Computed values

a-Si62N7O7H24 (at.%, mass density 2.115 g cm⁻³) was studied in r2SCAN+rVV10 (remark: a learned potential made the glass; the alloy has partly unmixed; this method failed its lab check; its conductivities tend to be low), where its Allen–Feldman κ at 100 K equals 0.331 W/mK, its Allen–Feldman κ at 150 K equals 0.432 W/mK, its Allen–Feldman κ at 200 K equals 0.493 W/mK, its Allen–Feldman κ at 250 K equals 0.530 W/mK, its Allen–Feldman κ at 400 K equals 0.583 W/mK and its Allen–Feldman κ at 500 K equals 0.598 W/mK.
Within r2SCAN+rVV10, a-La2O3-Al2O3 (molar ratio 61:39) (remark: a learned potential made the glass; this method failed its lab check; its conductivities tend to be low) is found to have an Allen–Feldman κ at 100 K of 0.397 W/mK, an Allen–Feldman κ at 150 K of 0.539 W/mK, an Allen–Feldman κ at 200 K of 0.637 W/mK, an Allen–Feldman κ at 250 K of 0.704 W/mK, an Allen–Feldman κ at 400 K of 0.805 W/mK and an Allen–Feldman κ at 500 K of 0.836 W/mK.
amorphous Si61Al39 oxynitride with 26% N was studied in r2SCAN+rVV10 (remark: a learned potential made the glass; this method failed its lab check; its conductivities tend to be low), where its Allen–Feldman κ at 100 K equals 0.482 W/mK, its Allen–Feldman κ at 150 K equals 0.739 W/mK, its Allen–Feldman κ at 200 K equals 0.930 W/mK, its Allen–Feldman κ at 250 K equals 1.07 W/mK, its Allen–Feldman κ at 400 K equals 1.31 W/mK and its Allen–Feldman κ at 500 K equals 1.40 W/mK.
Within r2SCAN+rVV10, a-Zr0.5Hf0.3La0.2O1.5N0.27 (remark: a learned potential made the glass; this method failed its lab check; its conductivities tend to be low) is found to have an Allen–Feldman κ at 100 K of 0.415 W/mK, an Allen–Feldman κ at 150 K of 0.575 W/mK, an Allen–Feldman κ at 200 K of 0.691 W/mK, an Allen–Feldman κ at 250 K of 0.772 W/mK, an Allen–Feldman κ at 400 K of 0.898 W/mK and an Allen–Feldman κ at 500 K of 0.935 W/mK.
a-SiO2–Y2O3 (85.7 mol% SiO2, 14.3 mol% Y2O3) was studied in r2SCAN+rVV10 (remark: a learned potential made the glass; this method failed its lab check; its conductivities tend to be low), where its Allen–Feldman κ at 600 K equals 0.928 W/mK.
a-In12As38Te50 (at.%) was studied in r2SCAN+rVV10 (remark: a learned potential made the glass; this method failed its lab check; its conductivities tend to be low), where its Allen–Feldman κ at 100 K equals 0.124 W/mK, its Allen–Feldman κ at 150 K equals 0.129 W/mK, its Allen–Feldman κ at 200 K equals 0.131 W/mK, its Allen–Feldman κ at 250 K equals 0.132 W/mK, its Allen–Feldman κ at 400 K equals 0.133 W/mK and its Allen–Feldman κ at 500 K equals 0.133 W/mK.
a-HfO2–Y2O3–Al2O3–TiO2 (62.3 mol% HfO2, 22.7 mol% Y2O3, 7.1 mol% Al2O3, 7.8 mol% TiO2) was studied in r2SCAN+rVV10 (remark: a learned potential made the glass; this method failed its lab check; its conductivities tend to be low), where its Allen–Feldman κ at 100 K equals 0.415 W/mK, its Allen–Feldman κ at 150 K equals 0.577 W/mK, its Allen–Feldman κ at 200 K equals 0.697 W/mK, its Allen–Feldman κ at 250 K equals 0.783 W/mK, its Allen–Feldman κ at 400 K equals 0.919 W/mK and its Allen–Feldman κ at 500 K equals 0.961 W/mK.
Within r2SCAN+rVV10, a-Sb59Se41 (at.%) (remark: a learned potential made the glass; this method failed its lab check; its conductivities tend to be low) is found to have an Allen–Feldman κ at 600 K of 0.162 W/mK.
amorphous Bi49Ti31Nb20 oxide was studied in r2SCAN+rVV10 (remark: a learned potential made the glass; this method failed its lab check; its conductivities tend to be low), where its Allen–Feldman κ at 600 K equals 0.793 W/mK.
Within r2SCAN+rVV10, a-Ge50As12Te38 (at.%) (remark: a learned potential made the glass; this method failed its lab check; its conductivities tend to be low) is found to have an Allen–Feldman κ at 600 K of 0.181 W/mK.
a-Sb36Te31Se33 (at.%) was studied in r2SCAN+rVV10 (remark: a learned potential made the glass; this method failed its lab check; its conductivities tend to be low), where its Allen–Feldman κ at 100 K equals 0.152 W/mK, its Allen–Feldman κ at 150 K equals 0.160 W/mK, its Allen–Feldman κ at 200 K equals 0.163 W/mK, its Allen–Feldman κ at 250 K equals 0.165 W/mK, its Allen–Feldman κ at 400 K equals 0.166 W/mK and its Allen–Feldman κ at 500 K equals 0.167 W/mK.
a-Al0.8Si0.2O0.64N0.64 was studied in r2SCAN+rVV10 (remark: a learned potential made the glass; this method failed its lab check; its conductivities tend to be low), where its Allen–Feldman κ at 600 K equals 1.79 W/mK.